Simulation summary

With HSE06 hybrid DFT, we obtain for cubic Ba₂CrNbO₆ [Fm3̄m] a maximum absolute local magnetic moment on Cr (atomic-sphere integration) of 2.46 μ_B.
With r2SCAN shifted to the HSE06 gap, we obtain for monoclinic CoCr₂Se₃S [Cm] a calculated absorption onset energy minus bandgap of 0.11 eV, a photon energy at which the direct absorption coefficient reaches 10 μm⁻¹ of 1.78 eV, an optical absorption coefficient for vertical transitions at a wavelength of 589 nm of 21 per μm and a theoretical maximum power conversion efficiency of a 0.5 μm thick solar cell from direct absorption of 27.7 %.
With r2SCAN meta-GGA, we obtain for trigonal Dy₂O₂S [P3̄m1] an upper limit of the phonon spectrum of 561 cm^-1, a frequency of the highest longitudinal optical (LO) mode at the Γ point of 560 cm^-1, an average phonon frequency ⟨ω⟩ of 275 cm^-1, a Debye temperature θD from the average phonon frequency of 527 K, a width of the largest phonon bandgap of 0 cm^-1 and a ZPE of 51.1 meV per atom.
Calculations on monoclinic Sr₆Te₃SeS₂ [C2/m] (300 K) with r2SCAN+rVV10 yield a phononic part of the thermal conductivity of 4.4 W/(m K), a lattice thermal conductivity without isotope scattering of 4.5 W/(m K), a lattice thermal conductivity including grain-boundary scattering (100 nm grains) of 2.8 W/(m K), a thermal diffusivity due to phonons of 3.6 mm²/s, a volumetric heat capacity at constant volume of 1.24 MJ/(m³ K) and a heat-capacity-weighted anharmonic phonon linewidth as a percentage of frequency of 1.2.
Calculations on TaW5 [Cmmm] with r2SCAN meta-GGA yield a real part of the dielectric function at 633 nm of -0.88 and an ε″(633 nm) of 24.
With r2SCAN meta-GGA, we obtain for tetragonal Nb₂Co₅GaB₂ [P4/mbm] a formation energy of -0.36 eV/atom.
Calculations on tetragonal PrCr₂Si₂C [P4/mmm] with r2SCAN meta-GGA yield a phonon free energy at 50 K of 53 meV per atom, a phonon free energy at 100 K of 51 meV per atom, a phonon free energy at 200 K of 41 meV per atom, a phonon free energy at 298 K of 22 meV per atom, a phonon free energy at 600 K of -74 meV per atom and a phonon free energy at 1000 K of -260 meV per atom.
Calculations on C22H24N6O12Zn2 [P-1] with r2SCAN+rVV10 yield an energy above hull (E_hull) of 180 meV per atom, a crystal binding energy relative to isolated atoms of 4.89 eV/atom and a D_calc of 1.92 g/cm3.
With r2SCAN with HSE06 band edges, we obtain for a Vac_P center in orthorhombic CdSiAsP [I2₁2₁2₁] (remark: further charges may be stable) a no-phonon line energy for electron trapping by the defect in charge state 0 of 1.05 eV, a relaxation energy for electron capture in charge state 0 of 0.25 eV, an average phonon energy ⟨ħω⟩ for electron trapping at a defect of charge 0 of 25 meV, a HR factor S, lower limit (e⁻ capture, charge state 0) of 10.0, a classical electron capture barrier for charge state 0 of 0.61 eV and an emission peak energy for radiative electron capture in charge state 0 of 0.79 eV.
With r2SCAN meta-GGA, we obtain for orthorhombic Ru₃PtAl₄ [Pmmm] a perceptual lightness L* of 69, an a* coordinate in CIELAB color space of -1, a b* coordinate in CIELAB colour space of -4 and a CIELAB chroma of 4.
Calculations on 4H-AlN [P6₃mc] with r2SCAN meta-GGA (remark: signs depend on the cell's orientation) yield a piezoelectric constant d15 of 2.5 pC/N, a piezoelectric constant d31 of 1.2 pC/N and a piezoelectric constant d33 of -2.8 pC/N.
With r2SCAN+U+rVV10, we obtain for trigonal Cs₃NaMn₂Cl₉ [P3̄m1] a formation energy of -1.94 eV/atom.
Calculations on monoclinic Y₅FeRu [Cc] with r2SCAN meta-GGA yield an average volume per atom of 26.3 Å3/atom.
With r2SCAN meta-GGA, we obtain for a Vac_Mo× center in monoclinic Mo₂S₃ [P2₁/m] (2e site (0.31, 0.25, 0.51), under Mo-rich conditions) an E_f (unrelaxed) of 1.89 eV.
With HSE06 hybrid DFT, we obtain for CaCdSn [P63mc] a lowest zone-center optical phonon frequency (negative if imaginary) of 71.78 cm^-1.
Calculations on IrNi2Si6 [I4/mmm] with MS2 yield a calculated band gap of 0.00 eV.
Calculations on orthorhombic Mg₂OsH₄ [Cmcm] with r2SCAN meta-GGA yield a Vzz at the Mg nucleus of 2.97 ×10²¹ V/m², a quadrupole asymmetry parameter for magnesium of 0.82, a magnitude of the Mg quadrupole coupling constant of 14.3 MHz and a Mg NQR frequency ν_NQR (highest line) of 3.90 MHz.
Calculations on Mg4AgIn3 [P4/mmm] with r2SCAN meta-GGA yield a formation energy of -0.14 eV/atom.
With r2SCAN meta-GGA, we obtain for rhombohedral Cd₄SSeTe₂ [R3m] (biaxially strained by -0.5% in the (0001) plane) a strain energy of 0.383 meV per atom and a direction-averaged in-plane stress σip (positive for tension) of -0.397 GPa.
Calculations on tetragonal La₂ZnGa₇ [P4̄m2] with r2SCAN meta-GGA yield an interband imaginary permittivity ε″ at 3 eV of 20 and an interband imaginary permittivity ε″ at 5 eV of 6.6.
Calculations on monoclinic TbCl₂F [C2/c] with r2SCAN meta-GGA (remark: 4f levels left out) yield an energy above hull (E_hull) of 2 meV per atom and a D_calc of 4.99 g/cm3.
Calculations on hexagonal MgPd₃Au₃ [P6₃/m] with r2SCAN meta-GGA yield a Vzz at the Mg nucleus of 0.25 ×10²¹ V/m², a quadrupole asymmetry parameter for magnesium of 0.00, a magnitude of the Mg quadrupole coupling constant of 1.21 MHz, a Mg NQR frequency ν_NQR (highest line) of 0.364 MHz and a Vzz at the Pd nucleus of 2.23 ×10²¹ V/m².
With HSE06+D3(BJ), we obtain for trigonal ScGeTe₃ [P3̄1m] an average volume per atom of 28.9 Å3/atom.
Calculations on orthorhombic Pd₃Pt₃Al₂ [Pmmm] with r2SCAN meta-GGA yield a plasma frequency of 4.84 eV, a square root of the mean-square Fermi velocity of 3.97 ×10⁵ m/s, an interconnect figure of merit ρλ of 9.35 ×10⁻¹⁶ Ω m², a minimum plasma energy ħω_p of 4.56 eV, an ωp,max of 5.08 eV and a resistivity scaling figure of merit ρλ for the best axis of 8.79 ×10⁻¹⁶ Ω m².
With r2SCAN+rVV10, we obtain for I4/mmm Gd2BiO2(001) on F-43m CdTe(110) (remark: this method failed a lab check: work of separation) a work of separation of 1.94 J/m^2.
With HSE06 hybrid DFT, we obtain for tetragonal CeBiO₂Cl₂ [P4mm] a maximum absolute local magnetic moment on Ce (atomic-sphere integration) of 0.94 μ_B.
With r2SCAN meta-GGA, we obtain for triclinic Na₂HP₃O₉ [P1̄] a modulus of rigidity of 19.6 GPa, an elastic modulus (E) of 49.0 GPa, a Poisson's ratio of 0.25, a D_calc of 2.53 g/cm3, an incompressibility K of 30.3 GPa and a universal elastic anisotropy index of 1.4.
With r2SCAN+rVV10, we obtain for a nickel monoaluminide (110)/hafnium oxide (100) (polar orthorhombic hafnia structure) stack (remark: this method failed a lab check: a work of adhesion's change between two substrates) a work of separation of 1.15 J/m^2, a work of adhesion (limited to the metal's work of cohesion) of 1.15 J/m^2 and a wetting angle θ of 115 deg.
Calculations on rhombohedral Sn₄SSeTe₂ [R3m] with MACE-MPA-0 (machine-learned potential) yield a lowest zone-center optical phonon frequency (negative if imaginary) of -30.67 cm^-1.
Calculations on monoclinic Rh₃Sb₂As₂ [P2₁/c] with r2SCAN meta-GGA yield an unscreened plasma energy of the conduction electrons of 2.76 eV, a minimum unscreened plasma energy over polarizations of 2.52 eV, an energy of the lowest-lying plasmon of 19.45 eV, an αs (opaque sample) of 47 %, a daylight transmission at 10 nm thickness of 23 % and a hyperbolic bandwidth of 0.00 eV.
With r2SCAN shifted to the HSE06 gap, we obtain for trigonal BaNpTcO₆ [P312] a calculated absorption onset energy minus bandgap of 0.03 eV, a photon energy at which the direct absorption coefficient reaches 10 μm⁻¹ of 2.56 eV, an optical absorption coefficient for vertical transitions at a wavelength of 589 nm of 0.00 per μm and a theoretical maximum power conversion efficiency of a 0.5 μm thick solar cell from direct absorption of 13.7 %.
Calculations on orthorhombic Al₅In₃ [Amm2] with GGA-PBEsol yield a formation energy of 0.17 eV/atom.